First-principles data

We ran r2SCAN, harmonic, at constant volume on Hf2Ni9Ge (P4/mmm) and found that its harmonic phonon specific heat C_ph at 298 K using the r2SCAN functional is 280 J/(mol K).